Calculated properties

At the DFT-r2SCAN level, WZrLi2N4 (space group Pmn21) shows a mean Bader charge on lithium atoms of 0.89 e, a mean Bader charge on zirconium atoms of 2.35 e, a mean Bader charge on tungsten atoms of 2.48 e and a mean Bader charge on nitrogen atoms of -1.65 e.
At the DFT-r2SCAN level, ZrZnMgO4 (space group Imma) shows a mean Bader charge on magnesium atoms of 1.75 e, a mean Bader charge on zinc atoms of 1.34 e, a mean Bader charge on zirconium atoms of 2.63 e and a mean Bader charge on oxygen atoms of -1.43 e.
According to DFT-r2SCAN, SrOs2P2 (space group I4/mmm) has a mean Bader charge on strontium atoms of 1.46 e, a mean Bader charge on osmium atoms of -0.28 e and a mean Bader charge on phosphorus atoms of -0.45 e.
At the DFT-r2SCAN level, Pt8Sr2P (space group Amm2) shows a mean Bader charge on strontium atoms of 1.46 e, a mean Bader charge on platinum atoms of -0.40 e and a mean Bader charge on phosphorus atoms of 0.27 e.
At the r²SCAN+rVV10 level, TlRhCl6 (space group C2) shows a mean Bader charge on thallium atoms of 1.33 e, a mean Bader charge on rhodium atoms of 1.04 e and a mean Bader charge on chlorine atoms of -0.40 e.
At the r²SCAN+rVV10 level, BPSe4 (space group I222) shows a mean Bader charge on boron atoms of 0.84 e, a mean Bader charge on phosphorus atoms of 0.54 e and a mean Bader charge on selenium atoms of -0.35 e.
At the DFT-r2SCAN level, RuTeSe (space group P21/c) shows a mean Bader charge on ruthenium atoms of 0.17 e, a mean Bader charge on tellurium atoms of 0.19 e and a mean Bader charge on selenium atoms of -0.36 e.
According to r²SCAN+rVV10, AuGdBaTe3 (space group Cmcm) has a mean Bader charge on barium atoms of 1.41 e, a mean Bader charge on gadolinium atoms of 1.76 e, a mean Bader charge on gold atoms of -0.43 e and a mean Bader charge on tellurium atoms of -0.91 e.
At the DFT-r2SCAN level, PbCs6F8 (space group R-3) shows a mean Bader charge on cesium atoms of 0.89 e, a mean Bader charge on lead atoms of 1.54 e and a mean Bader charge on fluorine atoms of -0.86 e.
At the DFT-r2SCAN level, Rb3IO5 (space group Cmcm) shows a mean Bader charge on rubidium atoms of 0.87 e, a mean Bader charge on iodine atoms of 3.42 e and a mean Bader charge on oxygen atoms of -1.21 e.
At the DFT-r2SCAN level, CdSb2O6 (space group P-31m) shows a mean Bader charge on cadmium atoms of 1.45 e, a mean Bader charge on antimony atoms of 3.05 e and a mean Bader charge on oxygen atoms of -1.26 e.
According to DFT-r2SCAN, In8Ag4La (space group I4/mmm) has a mean Bader charge on lanthanum atoms of 1.40 e, a mean Bader charge on silver atoms of -0.35 e and a mean Bader charge on indium atoms of 0.00 e.
According to DFT-r2SCAN, Ga2AuCuY (space group P4/nmm) has a mean Bader charge on yttrium atoms of 1.75 e, a mean Bader charge on copper atoms of -0.72 e, a mean Bader charge on gold atoms of -0.90 e and a mean Bader charge on gallium atoms of -0.06 e.
According to DFT-r2SCAN, AgPd14Zr (space group P4/mmm) has a mean Bader charge on zirconium atoms of 1.83 e, a mean Bader charge on palladium atoms of -0.14 e and a mean Bader charge on silver atoms of 0.16 e.
At the DFT-r2SCAN level, Y8GeSe3S3 (space group R-3m) shows a mean Bader charge on yttrium atoms of 1.55 e, a mean Bader charge on germanium atoms of -2.13 e, a mean Bader charge on selenium atoms of -1.63 e and a mean Bader charge on sulfur atoms of -1.80 e.
At the r²SCAN+rVV10 level, Ba6Sb3O2 (space group I4/mmm) shows a mean Bader charge on barium atoms of 1.34 e, a mean Bader charge on antimony atoms of -1.70 e and a mean Bader charge on oxygen atoms of -1.47 e.